{"compound": "In4S3Sb", "space_group": "I4/mmm, #139", "method": "PBEsol with the coupling to phonons", "Sommerfeld coefficient γ [mJ/(mol K²)]": 13.69}
{"compound": "C5Nb5Ti", "space_group": "Cm, #8", "method": "PBEsol with the coupling to phonons", "Sommerfeld coefficient γ [mJ/(mol K²)]": 10.52}